DFT results

Compound  Space group  Theory  Result
Ni5HfO4(BO3)2  Pnma  r2SCAN+U  conventional cell volume (72 atoms) 702.0 Å³
Ti2CN  Pmm2  DFT (r2SCAN)  conventional cell volume (Z = 1) 41.03 Å³; volume per atom 10.26 Å³
Cs4F2ICl  P4/m  DFT (PBEsol)  conventional cell volume (Z = 1) 280.7 Å³
OsAsP  P2/m  r2SCAN+rVV10  conventional cell volume (Z = 2) 94.86 Å³
indium(III) nitride  P-6m2  DFT (PBEsol)  conventional cell volume 26.09 Å³; number of atoms in the cell 2
Hf6Hg4C5  R-3m  DFT (r2SCAN)  conventional cell volume (hexagonal axes, 90 atoms) 1431 Å³
Y2OsNiSi2Ge2  Pm  DFT (PBEsol)  conventional cell volume 139.7 Å³; number of atoms in the cell 8
Mn3Mo  Immm  DFT (PBEsol)  conventional cell volume 95.43 Å³; number of formula units Z 2
Cs2TiSb2S6  P-3  r2SCAN+rVV10  conventional cell volume 315.9 Å³; number of formula units Z 1
Ni2AuGe  Fm-3m  revPBE  conventional cell volume (Z = 4) 220.0 Å³; volume per atom 13.75 Å³
Cs2PbO2  P-1  DFT (PBEsol)  conventional cell volume 558.6 Å³; number of atoms in the cell 20
calcium metatantalate  C2/m  hybrid DFT (HSE06)  conventional cell volume 249.5 Å³; number of atoms in the cell 18
silver(I) chloride  F-43m  GFN1-xTB (tight binding)  conventional cell volume (Z = 4) 221.5 Å³; volume per atom 27.68 Å³
rock-salt yttrium mononitride  -  SCAN  conventional cell volume (Z = 4) 117.1 Å³
antiperovskite Ca3PbO  Pm-3m  DFT (r2SCAN)  conventional cell volume (Z = 1) 114.3 Å³; volume per atom 22.86 Å³
Cd2LiGe  F-43m  DFT (PBE)  conventional cell volume 320.3 Å³; number of formula units Z 4; volume per atom 20.02 Å³